Computed values

We ran r2SCAN+U on bastnäsite-(Ce) (cerium carbonate fluoride) (Ce(CO3)F) and found that its C_V,m at 50 K is 19.8 J/(mol K), its C_V,m at 100 K is 51.6 J/(mol K), its C_V,m at 200 K is 84.6 J/(mol K), its C_V,m at 298 K is 101.4 J/(mol K), its C_V,m at 600 K is 127.8 J/(mol K) and its C_V,m at 1000 K is 139.8 J/(mol K). We ran r2SCAN+U on Cu3Ni2RhO6 in C2/m and found that its energy above hull (E_hull) is 42 meV atom⁻¹, its density of states at the Fermi energy is 0.43 per eV per atom, its band value of the electronic specific heat coefficient is 12.2 mJ/(mol K²) and its crystal density is 6.33 g cm⁻³. We ran r2SCAN+rVV10 on SrAg4Br8 in R-3m, rhombohedral and found that its energy above hull (E_hull) is 79 meV atom⁻¹, its cohesive energy (E_coh) is 2.80 eV per atom, its density of states at the Fermi energy is 0.91 per eV per atom, its band value of the electronic specific heat coefficient is 27.8 mJ/(mol K²) and its crystal density is 4.96 g cm⁻³. We ran r2SCAN+U on Sc4V2O9 in P-3c1 and found that its C_V,m at 50 K is 21 J/(mol K), its C_V,m at 100 K is 93 J/(mol K), its C_V,m at 200 K is 222 J/(mol K), its C_V,m at 298 K is 288 J/(mol K), its C_V,m at 600 K is 348 J/(mol K) and its C_V,m at 1000 K is 364 J/(mol K). We ran r2SCAN on W6Mn7 in R-3m and found that its energy above hull (E_hull) is 101 meV atom⁻¹, its cohesive energy (E_coh) is 5.31 eV per atom, its density of states at the Fermi energy is 0.70 per eV per atom, its band value of the electronic specific heat coefficient is 21.4 mJ/(mol K²), its crystal density is 13.84 g cm⁻³ and its formation enthalpy with spin-orbit coupling is 0.106 eV per atom. We ran r2SCAN on Ca6Pd3Cu in P2_1/m, monoclinic and found that its energy above hull (E_hull) is 87 meV atom⁻¹, its cohesive energy (E_coh) is 3.28 eV per atom, its density of states at the Fermi energy is 0.48 per eV per atom, its band value of the electronic specific heat coefficient is 11.4 mJ/(mol K²) and its crystal density is 3.79 g cm⁻³. When Co2Pt8ZnCd in I4/mmm, tetragonal is calculated with PBEsol+DMFT, the electronic specific heat coefficient is 187.1 mJ/(mol K²). We ran r2SCAN on LaZn2 in P6/mmm, hexagonal and found that its energy above hull (E_hull) is 28 meV atom⁻¹, its cohesive energy (E_coh) is 2.66 eV per atom, its density of states at the Fermi energy is 0.92 per eV per atom, its band value of the electronic specific heat coefficient is 6.48 mJ/(mol K²) and its crystal density is 6.53 g cm⁻³. When YRh2Ga2 in P4/nmm, tetragonal is calculated with r2SCAN, the energy above hull (E_hull) is 10 meV atom⁻¹, the cohesive energy (E_coh) is 5.01 eV per atom, the density of states at the Fermi energy is 0.46 per eV per atom, the band value of the electronic specific heat coefficient is 5.40 mJ/(mol K²) and the crystal density is 8.13 g cm⁻³. We ran r2SCAN on Ni5AgGa4 in P4/mmm, tetragonal and found that its energy above hull (E_hull) is 82 meV atom⁻¹, its cohesive energy (E_coh) is 4.01 eV per atom, its density of states at the Fermi energy is 0.44 per eV per atom, its band value of the electronic specific heat coefficient is 10.3 mJ/(mol K²) and its crystal density is 9.19 g cm⁻³. When SrTiN2 in P4/nmm, tetragonal is calculated with r2SCAN, the vibrational contribution to the entropy at 50 K is 5.2 J/(mol K), the vibrational contribution to the entropy at 100 K is 20.8 J/(mol K), the vibrational contribution to the entropy at 200 K is 53.6 J/(mol K), the vibrational contribution to the entropy at 298 K is 81.6 J/(mol K), the vibrational contribution to the entropy at 600 K is 141.6 J/(mol K) and the vibrational contribution to the entropy at 1000 K is 190.4 J/(mol K). We ran r2SCAN+rVV10 on praseodymium(III) bromide (PrBr3) in P6_3/m, hexagonal and found that its vibrational contribution to the entropy at 50 K is 24.8 J/(mol K), its vibrational contribution to the entropy at 100 K is 69.2 J/(mol K), its vibrational contribution to the entropy at 200 K is 130.4 J/(mol K), its vibrational contribution to the entropy at 298 K is 168.4 J/(mol K), its vibrational contribution to the entropy at 600 K is 237.2 J/(mol K) and its vibrational contribution to the entropy at 1000 K is 288.0 J/(mol K). As measured, it has a standard entropy of 192.4 J/(mol K) (298.15 K). When ZrI3 in P63/mcm is calculated with r2SCAN+rVV10, the energy above hull (E_hull) is 0.0 meV atom⁻¹, the cohesive energy (E_coh) is 3.69 eV per atom, the density of states at the Fermi energy is 0.35 per eV per atom, the band value of the electronic specific heat coefficient is 3.28 mJ/(mol K²), the crystal density is 5.18 g cm⁻³ and the formation enthalpy with spin-orbit coupling is -1.091 eV per atom. As measured, it has a density of 5.18 g/cm³ (hexagonal) and a formation enthalpy of -431 kJ/mol (hexagonal). When FeGeIrO6 in P-31c is calculated with r2SCAN+U, the energy above hull (E_hull) is 86 meV atom⁻¹, the density of states at the Fermi energy is 0.17 per eV per atom, the band value of the electronic specific heat coefficient is 3.60 mJ/(mol K²), the crystal density is 7.53 g cm⁻³ and the formation enthalpy with spin-orbit coupling is -1.401 eV per atom. When NiPd14Ga in Amm2 is calculated with r2SCAN, the energy above hull (E_hull) is 36 meV atom⁻¹, the cohesive energy (E_coh) is 4.16 eV per atom, the density of states at the Fermi energy is 1.08 per eV per atom, the band value of the electronic specific heat coefficient is 40.8 mJ/(mol K²) and the crystal density is 11.43 g cm⁻³. We ran r2SCAN on Mg2Ir3Zn3 in Amm2, orthorhombic and found that its energy above hull (E_hull) is 52 meV atom⁻¹, its cohesive energy (E_coh) is 3.96 eV per atom, its density of states at the Fermi energy is 0.44 per eV per atom, its band value of the electronic specific heat coefficient is 8.24 mJ/(mol K²), its crystal density is 11.47 g cm⁻³ and its formation enthalpy with spin-orbit coupling is -0.299 eV per atom. When Ba3SrO4 in Pm-3m, cubic (temperature: 300) is calculated with PET-MAD, anharmonic (SCPH), at 300 K, on a structure that the potential relaxed and DFT didn't, the MLIP-based SCPH volume V at room temperature is 20.65 Å³ per atom and the MLP-based SCPH phonon entropy S_ph at room temperature is 272.0 J/(mol K). When K5Np2F12 in C2/m, monoclinic is calculated with r2SCAN, the energy above hull (E_hull) is 43 meV atom⁻¹, the cohesive energy (E_coh) is 4.74 eV per atom, the density of states at the Fermi energy is 0.49 per eV per atom, the band value of the electronic specific heat coefficient is 21.8 mJ/(mol K²), the crystal density is 4.17 g cm⁻³ and the formation enthalpy with spin-orbit coupling is -3.495 eV per atom. When RuTiAl in I4mm, tetragonal (sheared by +4.5% between the [110] and [001] axes) is calculated with PBEsol+DMFT, the electronic specific heat coefficient is 16.869 mJ/(mol K²). We ran r2SCAN on La8Zn2In in C2/m and found that its energy above hull (E_hull) is 27 meV atom⁻¹, its cohesive energy (E_coh) is 3.59 eV per atom, its density of states at the Fermi energy is 1.01 per eV per atom, its band value of the electronic specific heat coefficient is 26.1 mJ/(mol K²) and its crystal density is 6.45 g cm⁻³. When MgCoRhGa in F-43m, cubic is calculated with r2SCAN, the energy above hull (E_hull) is 82 meV atom⁻¹, the cohesive energy (E_coh) is 4.06 eV per atom, the density of states at the Fermi energy is 0.26 per eV per atom, the band value of the electronic specific heat coefficient is 2.44 mJ/(mol K²) and the crystal density is 7.90 g cm⁻³. When MoVS2Se2 in P-6m2 is calculated with PBEsol+DMFT, the electronic specific heat coefficient is 14.238 mJ/(mol K²). We ran r2SCAN+rVV10 on BiZr2Se6 in C2/m, monoclinic and found that its energy above hull (E_hull) is 100 meV atom⁻¹, its cohesive energy (E_coh) is 4.50 eV per atom, its density of states at the Fermi energy is 0.29 per eV per atom, its band value of the electronic specific heat coefficient is 6.21 mJ/(mol K²), its crystal density is 5.94 g cm⁻³ and its formation enthalpy with spin-orbit coupling is -1.054 eV per atom. We ran r2SCAN on CaMgZn in P4/nmm, tetragonal and found that its energy above hull (E_hull) is 27 meV atom⁻¹, its cohesive energy (E_coh) is 1.95 eV per atom, its density of states at the Fermi energy is 0.56 per eV per atom, its band value of the electronic specific heat coefficient is 3.96 mJ/(mol K²) and its crystal density is 2.90 g cm⁻³. We ran r2SCAN+rVV10 on LaAuBi2 in P4/nmm, tetragonal and found that its energy above hull (E_hull) is 54 meV atom⁻¹, its cohesive energy (E_coh) is 4.02 eV per atom, its density of states at the Fermi energy is 0.37 per eV per atom, its band value of the electronic specific heat coefficient is 3.52 mJ/(mol K²), its crystal density is 11.32 g cm⁻³ and its formation enthalpy with spin-orbit coupling is -0.721 eV per atom. We ran r2SCAN, harmonic on lithium indium sulfide (LiInS2) in Pna2_1, orthorhombic and found that its high-to-low edge ratio of the lowest-lying vibrational band gap at the r2SCAN level (1 if no gap opens) is 1.29, its E_ZPE (r2SCAN) is 43.0 meV atom⁻¹ and its entropy of lattice vibrations at 298 K at the r2SCAN level is 114.0 J/(mol K). We ran r2SCAN+rVV10 on Rb2Ag2VTe4 in C222, orthorhombic and found that its energy above hull (E_hull) is 36 meV atom⁻¹, its cohesive energy (E_coh) is 3.19 eV per atom, its density of states at the Fermi energy is 0.26 per eV per atom, its band value of the electronic specific heat coefficient is 5.40 mJ/(mol K²), its crystal density is 5.28 g cm⁻³ and its formation enthalpy with spin-orbit coupling is -0.639 eV per atom. When xenotime YPO4 in I41/amd (temperature: 1300) is calculated with self-consistent phonons (a learned potential corrected by r2SCAN, on DFT's structure as the potential relaxed it when warm), the vibrational entropy at 1300 K from SCPH with an r2SCAN-corrected machine-learning potential is 280.2 J/(mol K), the dynamical stabilization temperature (SCPH, r2SCAN-corrected potential) is 0.0 K and the anharmonicity score at 1300 K for classical nuclei from SCPH with an r²SCAN-corrected ML potential is 0.29. When TiPtZn in Cmcm, orthorhombic (same cell size and shape as HfPtZn) is calculated with PBEsol+DMFT, the electronic specific heat coefficient is 5.082 mJ/(mol K²). When HfIrCoIn in Imm2 is calculated with PBEsol+DMFT, the electronic specific heat coefficient is 24.644 mJ/(mol K²). When Y2FeCu in Amm2, orthorhombic is calculated with r2SCAN, the energy above hull (E_hull) is 107 meV atom⁻¹, the cohesive energy (E_coh) is 4.22 eV per atom, the density of states at the Fermi energy is 0.68 per eV per atom, the band value of the electronic specific heat coefficient is 6.40 mJ/(mol K²) and the crystal density is 5.65 g cm⁻³. We ran r2SCAN on Y3S2 in R-3m, rhombohedral and found that its energy above hull (E_hull) is 0.0 meV atom⁻¹, its cohesive energy (E_coh) is 5.48 eV per atom, its density of states at the Fermi energy is 0.35 per eV per atom, its band value of the electronic specific heat coefficient is 4.10 mJ/(mol K²) and its crystal density is 4.55 g cm⁻³.